Computed values

r2SCAN meta-GGA gives MoCr2Al intermetallic (#225) (remark: doubtful) a unit cell volume of 219.3 Å³ and a number of formula units Z of 4.

HSE06 hybrid DFT predicts that LaAsO4 (lanthanum orthoarsenate) (#141) has a conventional cell volume of 358.8 Å³ and a number of formula units Z of 4.

GGA-PBE predicts that titanium niobium nitride (Ti3NbN4) (#123) has a cell volume V (8 atoms) of 79.38 Å³.

PET-OMat-S (machine-learned potential) predicts that barium zinc boride (BaZn2B2) (#139) has a unit cell volume (Z = 2) of 174.0 Å³ and a volume per atom of 17.40 Å³.

GGA-PBEsol predicts that hafnium zirconium nitride (HfZr2N3) (#15) has a unit cell volume of 279.6 Å³ and a number of formula units Z of 4.

MACE-MPA-0 (machine-learned potential) gives PtAg5 intermetallic (#189) a volume of the unit cell (6 atoms) of 104.8 Å³.

r²SCAN+U predicts that barium strontium manganese oxide (BaSrMn2O6) (#194) has a conventional cell volume (20 atoms) of 244.4 Å³.

GGA-PBEsol predicts that CuSbSiTe4 (#82) has a volume of the unit cell (Z = 2) of 438.0 Å³.

GGA-PBE gives magnesium zinc oxide (MgZn5O6) (#164) a unit cell volume (12 atoms) of 121.2 Å³.

GGA-PBE gives AgCu2In intermetallic (#216) a unit cell volume (16 atoms) of 257.0 Å³.

r²SCAN+rVV10 predicts that thallium manganese protactinium telluride (Tl3Mn2PaTe6) (#12) has a unit cell volume of 754.3 Å³ and a number of atoms in the cell of 24.

r2SCAN meta-GGA predicts that AgF3 (silver(III) fluoride) (#15) has a unit cell volume of 231.5 Å³ and a number of atoms in the cell of 16.

OFR2 predicts that ScZr3N4 (Cmmm) has a unit-cell volume (Z = 2) of 188.1 Å³.

GGA-PBE gives lead mercury sulfide (PbHgS2) (#160) a volume of the conventional unit cell (hexagonal axes, Z = 6) of 750.0 Å³.

r2SCAN meta-GGA predicts that Ga4As2O11 (#14) has a volume of the conventional unit cell of 426.0 Å³ and a number of atoms in the cell of 34.

MACE-MPA-0 (machine-learned potential) gives ordered Hf0.5Ti0.5O2 (#166) a volume of the unit cell (hexagonal axes, 18 atoms) of 182.4 Å³.